Simulation summary

FeNiCu (Imm2) by r²SCAN => μ_0M_s 1.24 T, Fermi-level spin polarization -41 %
MgLa₂SiO₆ (I4/m, no. 87), -2.4% equibiaxial strain in (001) by GGA-PBEsol => frequency of the lowest Γ-point optical mode (negative values denote imaginary frequencies) 84.44 cm⁻¹, average high-frequency dielectric constant 4.764, n∞ (orientational average) 2.183, Δn (ne − no) 0.058